First-principles data

lithium cobalt oxide (Li3Co9O16) (P1, triclinic); r²SCAN+U; mean atoms-in-molecules (AIM) basin volume for Li 3.0 Å^3; mean atoms-in-molecules (AIM) basin volume for Co 7.4 Å^3; mean atoms-in-molecules (AIM) basin volume for O 11.3 Å^3
copper titanium telluride (Cu2TiTe3) (C2/m, monoclinic); r2SCAN; density 6.51 g/cm^3; energy relative to competing phases -20 meV per atom; E_coh 3.70 eV/atom; DOS at EF 0.03 per eV per atom
CuZn2(PO4)2 (P-1, triclinic), at a temperature of 600 K; r2SCAN; median phonon MFP for thermal transport 20 nm; median speed of heat-carrying phonons 2.9 km s⁻¹; median phonon scattering time for heat-carrying modes 4.9 ps
Mg3IrCu2 intermetallic (P-3m1, trigonal); r2SCAN; resistivity–mean free path product along the worst axis 15.2 ×10⁻¹⁶ Ω m²
manganese hafnium fluoride (MnHfF6) (R-3, rhombohedral); HSE06; calculated band gap 6.23 eV
iron indium sulfide (Fe3In2S2) (R-3m, rhombohedral); r2SCAN; free-carrier plasma frequency 3.54 eV; RMS Fermi velocity 3.95 ×10⁵ m/s; resistivity–mean free path product (ρλ) 17.8 ×10⁻¹⁶ Ω m²; lowest free-carrier plasma energy 2.53 eV; max. plasma freq. 3.96 eV; resistivity–mean free path product along the best axis 14.2 ×10⁻¹⁶ Ω m²
barium lanthanum magnesium oxide (BaLa2MgO5) (Immm, orthorhombic); r2SCAN; conduction-band effective mass along c 0.58 mₑ; electron effective mass along b 0.97 mₑ; effective mass of electrons along the crystallographic a axis 2.0 mₑ
La2NBr2F (Ibam, orthorhombic); r2SCAN; energy above the convex hull 0.0 meV per atom; E_coh 5.45 eV/atom; density 5.84 g/cm^3
lanthanum palladium silicide (LaPd2Si) (Cmcm, orthorhombic); r2SCAN; free-carrier plasma frequency 3.96 eV; RMS Fermi velocity 4.44 ×10⁵ m/s; resistivity–mean free path product (ρλ) 14.8 ×10⁻¹⁶ Ω m²; lowest free-carrier plasma energy 2.85 eV; max. plasma freq. 4.94 eV; resistivity–mean free path product along the best axis 9.78 ×10⁻¹⁶ Ω m²
FeV3(PO4)6 (R3); r²SCAN+U; band gap pressure coefficient 13.1 meV/GPa; calculated band gap volume deformation potential -0.82 eV; calculated volume deformation potential of the minimum direct band gap -0.71 eV; d ln M/d ln V 0.00; hydrostatic bulk modulus 62.7 GPa
Te in place of Si at the interface of TiSi(111) on Si(001), 1.12×10¹⁴ per cm²; HSE06 (remark: a lone dopant may differ; an idealized interface; the same calculation in r2SCAN failed its lab check); ΔE vs. main interface site (Si site, Si interior) 1.77 eV; energy at the substitutional site in the third Si atomic layer relative to the main interface site 0.52 eV; energy with respect to the main interfacial site when replacing Si in the first atomic layer of silicon 0.00 eV; E_rel (Si site, TiSi interior, main interface site = 0) 2.20 eV
lanthanum rhodium selenide (LaRhSe3) (Pnma, orthorhombic); r2SCAN; stiffness matrix element C44 43.2 GPa; stiffness matrix element C55 36.9 GPa; stiffness matrix element C66 57.1 GPa